Simulation summary

r²SCAN predicts that ClNdO4W (C2/m) has an average partial charge on neodymium by Bader partitioning of 2.31 e, an average partial charge on tungsten by Bader partitioning of 2.99 e, an average partial charge on oxygen by Bader partitioning of -1.14 e and an average partial charge on chlorine by Bader partitioning of -0.75 e. r²SCAN predicts that CoPd2Ti3 (P4/mmm) has an average partial charge on titanium by Bader partitioning of 1.32 e, an average partial charge on cobalt by Bader partitioning of -1.33 e and an average partial charge on palladium by Bader partitioning of -1.31 e. r²SCAN gives CoNaSe3V (P2_1/m) an average partial charge on sodium by Bader partitioning of 0.87 e, an average partial charge on cobalt by Bader partitioning of 0.51 e, an average partial charge on vanadium by Bader partitioning of 1.41 e and an average partial charge on selenium by Bader partitioning of -0.93 e. r²SCAN gives Ni5PtZn6 (Cmmm) an average partial charge on nickel by Bader partitioning of -0.19 e, an average partial charge on platinum by Bader partitioning of -0.94 e and an average partial charge on zinc by Bader partitioning of 0.31 e. r²SCAN gives Al4Co3Fe (P4/mmm) an average partial charge on iron by Bader partitioning of -1.38 e, an average partial charge on cobalt by Bader partitioning of -2.08 e and an average partial charge on aluminum by Bader partitioning of 1.91 e. r2SCAN+rVV10 predicts that Rb3NpSn2Te6 (C2/m) has an average partial charge on rubidium by Bader partitioning of 0.77 e, an average partial charge on neptunium by Bader partitioning of 1.69 e, an average partial charge on tin by Bader partitioning of 0.80 e and an average partial charge on tellurium by Bader partitioning of -0.93 e. r²SCAN predicts that Ir2Sc3Si4 (Pnma) has an average partial charge on scandium by Bader partitioning of 1.57 e, an average partial charge on iridium by Bader partitioning of -2.17 e and an average partial charge on silicon by Bader partitioning of -0.09 e. r²SCAN predicts that Ca3Mg4Y (P4/mmm) has an average partial charge on calcium by Bader partitioning of 1.20 e, an average partial charge on yttrium by Bader partitioning of 0.91 e and an average partial charge on magnesium by Bader partitioning of -1.13 e. r2SCAN+rVV10 predicts that Mn3RhTe8 (R-3m) has an average partial charge on manganese by Bader partitioning of 0.83 e, an average partial charge on rhodium by Bader partitioning of -0.14 e and an average partial charge on tellurium by Bader partitioning of -0.29 e. r²SCAN gives Au3LaZn4 (P4/mmm) an average partial charge on lanthanum by Bader partitioning of 1.69 e, an average partial charge on gold by Bader partitioning of -1.08 e and an average partial charge on zinc by Bader partitioning of 0.39 e. r²SCAN predicts that F6Mg2Sr (P-31m) has an average partial charge on strontium by Bader partitioning of 1.76 e, an average partial charge on magnesium by Bader partitioning of 1.79 e and an average partial charge on fluorine by Bader partitioning of -0.89 e. r²SCAN predicts that Rh2P (Fm-3m) has an average partial charge on rhodium by Bader partitioning of -0.04 e and an average partial charge on phosphorus by Bader partitioning of 0.08 e.